DFT-r2SCAN run on CuPd2Te4 (space group C2/m, monoclinic) finished: 11 component of the elastic stiffness tensor in Voigt notation = 82.5 GPa, 12 component of the elastic stiffness tensor in Voigt notation = 62.5 GPa, 13 component of the elastic stiffness tensor in Voigt notation = 52.1 GPa, 22 component of the elastic stiffness tensor in Voigt notation = 121 GPa, 23 component of the elastic stiffness tensor in Voigt notation = 52.9 GPa, 33 component of the elastic stiffness tensor in Voigt notation = 120 GPa
r2SCAN+U+rVV10 run on CrSi2O5 (space group C2/m, monoclinic) finished: bulk modulus = 34 GPa
DFT-r2SCAN run on GaSb2O6 (space group P42/mnm, tetragonal) finished: DOS at the Fermi level (SOC included) = 0.18 per eV per atom
DFT-r2SCAN run on YPdCuGa2 (space group I-4m2, tetragonal) finished: 11 component of the elastic stiffness tensor in Voigt notation = 128 GPa, 12 component of the elastic stiffness tensor in Voigt notation = 87.4 GPa, 13 component of the elastic stiffness tensor in Voigt notation = 98.7 GPa, 33 component of the elastic stiffness tensor in Voigt notation = 146 GPa, 44 component of the elastic stiffness tensor in Voigt notation = 39.1 GPa, 66 component of the elastic stiffness tensor in Voigt notation = 35.6 GPa
DFT-r2SCAN run on BaAu4Al (space group C2/m, monoclinic) finished: absorption cross section per unit volume of a small sphere in water from 400 to 700 nm = 22 μm²/μm³, absorption cross section per unit volume of a small sphere in water from 700 to 1350 nm = 5.3 μm²/μm³
r2SCAN+rVV10 with HSE06 band edges run on GeO (space group Pca21), N on O's site, in the growth that favours it most (remark: further charges may be stable) finished: defect formation energy ΔHD,q (q = 0, EF = EV) = 1.64 eV, defect formation energy ΔHD,q (q = -1, EF = EV) = 2.25 eV
r2SCAN+rVV10 run on Ga2AlSb3 (space group I-4m2, tetragonal), at a temperature of 300 K finished: κL along a = 40 W/(m K), lattice thermal conductivity along the b axis = 40 W/(m K), κph ∥ c = 29 W/(m K)
DFT-r2SCAN run on TiCr5 (space group Cmmm, orthorhombic) finished: absorption cross section per unit volume of a small sphere in water from 400 to 700 nm = 9.6 μm²/μm³, absorption cross section per unit volume of a small sphere in water from 700 to 1350 nm = 3.1 μm²/μm³
r2SCAN + SOC run on BaZrSi2O7 (space group P21/c) finished: spin splitting of the valence band = 0.00 meV, VB spin-splitting coefficient α = 0.00 eV Å, conduction-band spin splitting Δc = 0.00 meV, spin-splitting parameter α of the conduction band = 0.00 eV Å
DFT-r2SCAN run on Ti2NbC3 (space group Pnma, orthorhombic) finished: plasma frequency = 4.78 eV, r.m.s. Fermi speed = 5.87 ×10⁵ m/s, figure of merit ρ0λ = 13.2 ×10⁻¹⁶ Ω m², minimum plasma energy ħω_p = 4.43 eV, maximum Drude plasma frequency = 5.19 eV, best-axis ρλ = 11.5 ×10⁻¹⁶ Ω m²
DFT-r2SCAN run on LaScAu2 (space group P4/mmm, tetragonal) (remark: metallic, and in good metals electrons carry most of the heat) finished: K/μ = 2.87, speed of sound (longitudinal) = 3.53 km s⁻¹, speed of sound (transverse waves) = 1.72 km s⁻¹, vm = 1.94 km s⁻¹, Debye temperature θD = 204 K, κ_min = 0.49 W/(m K)
r2SCAN+rVV10 run on Na3USn2Te6 (space group C2/m) finished: V/N = 32 Å³/atom
DFT-r2SCAN run on K3Pu2TiS6 (space group C2/m, monoclinic) finished: electron effective mass mn* (density of states) = 1.3 m0, electron effective density of states (Nc) at 300 K = 3.7e+19 cm⁻³, ΔE to next CB (same spin) = 0.14 eV, absolute energy difference between the majority- and minority-spin conduction band edges = 0.57 eV, hole eff. mass = 7.5 m0, mdh* = 7.1 m0
DFT-r2SCAN run on Lu2SnTe (space group I-42d), on the lattice of In2SnTe finished: average nearest-neighbour interatomic distance = 2.848 Å, average Lu-site bond length (4 nearest neighbors) = 2.875 Å
r2SCAN+D3(BJ) run on BiSb3Se6 (space group Pm, monoclinic) (remark: without LO-TO splitting) finished: highest optical phonon frequency at Γ = 206 cm-1
DFT-r2SCAN run on La3OsO8 (space group P-1, triclinic) finished: largest sphere-integrated spin magnetic moment = 0.36 μB
r2SCAN+U run on Ca3Ni2O7 (space group Cmc21) finished: dNN(Ni–O) = 1.88 Å, dNN(Ca–O) = 2.25 Å
DFT-HSE06 run on 4H-SiC, arsenic dopant on a silicon site adjacent to a phosphorus dopant on a silicon site (remark: shallow levels aren't counted) finished: highest stable charge state = 2 e, lowest stable charge state = 0 e
DFT-r2SCAN run on Y3In5O12 (space group Ia-3d, cubic), at a temperature of 300 K finished: κph = 2.0 W/(m K), kL (no isotope scattering) = 2.0 W/(m K), phonon thermal conductivity κph in grains of size 100 nm = 1.6 W/(m K), thermal diffusivity α (lattice only) = 0.82 mm²/s, constant-volume heat capacity = 2.43 MJ/(m³ K), heat-capacity-weighted anharmonic linewidth-to-frequency ratio in percent = 4.9
r2SCAN+rVV10 run on As-Te-Se glass (39 at.% Te and 19 at.% Se, balance As) (remark: a learned potential made the glass) finished: ρ = 5.14 g/cm^3
PBE0 run on Cd6S2Se3Te (space group P3m1, trigonal) finished: computed lowest direct band-gap energy E_dir = 1.486 eV
DFT-r2SCAN run on CaYB12 (space group P4/mmm) finished: imaginary dielectric function ε2 (interband only) at 0.5 eV = 8.5, imaginary dielectric function ε2 (interband only) at 0.75 eV = 7.6, imaginary dielectric function ε2 (interband only) at 1 eV = 8.4, imaginary dielectric function ε2 (interband only) at 1.25 eV = 2.8, imaginary dielectric function ε2 (interband only) at 1.5 eV = 1.4, imaginary dielectric function ε2 (interband only) at 2 eV = 0.73
DFT (LDA) run on Ti2MnFePd2Al2 (space group P-4m2, tetragonal) finished: DOS within ~0.2 eV of EF = 0.594 states/eV per atom, spin polarisation of the electronic states near the Fermi level = 5.12 %, max. atomic spin moment ms = 0.292 μB
r2SCAN+rVV10 run on BaAgP (space group P63/mmc, hexagonal) finished: average phonon frequency of the Ba atoms = 88 cm-1, average phonon frequency of the Ag atoms = 95 cm-1, average phonon frequency of the P atoms = 211 cm-1
r2SCAN with HSE06 band edges run on CuZn3InS5 (space group P1), Co on Zn's site, site 1a at 0.0 0.2 0.4, in the growth that favours it most (remark: further charges may be stable) finished: defect formation energy ΔHD,q (q = +3, EF = EV) = 0.94 eV, defect formation energy ΔHD,q (q = 0, EF = EV) = 0.02 eV, defect formation energy ΔHD,q (q = -1, EF = EV) = 2.18 eV
DFT-HSE06 run on Mg2Zn3SSe4 (space group R3m, rhombohedral) finished: lowest Γ-point phonon frequency excluding acoustic modes (imaginary reported as negative) = 37.51 cm-1
DFT-r2SCAN run on CaFe2PN (space group Cmcm) finished: logarithmic derivative of the magnetic moment with respect to volume = 1.02, bulk modulus B = 118 GPa
TM run on RbPtO6I(11-20) surface (space group P312, trigonal), t_film = 10.4 Å finished: surface electron affinity (EA) = 4.9 eV
r2SCAN+rVV10 run on Au(111)/Bi2O3(010) interface (remark: this method failed a lab check: a work of adhesion's change between two substrates) finished: work of separation W_sep = 0.590 J/m², interfacial work of adhesion (bounded above by 2γ of the metal) = 0.591 J/m², angle of contact = 121 degrees
HSE06 + SOC run on CdZnTeSe (space group R3m, rhombohedral), electrons finished: maximum PF/τ at 300 K = 1.4 ×10¹⁰ W/(m K² s), maximum PF/τ at 600 K = 3.8 ×10¹⁰ W/(m K² s), maximum PF/τ at 900 K = 6.8 ×10¹⁰ W/(m K² s)
DFT-r2SCAN run on La3CuO6 (space group Cmc21, orthorhombic) finished: energy above the ground-state hull = 85 meV atom⁻¹, cohesion energy = 6.16 eV atom⁻¹, mass density = 6.05 g/cm^3
DFT-r2SCAN run on Sr3NiZn2Sb4 (space group R-3m, rhombohedral) finished: V/N = 28 Å³/atom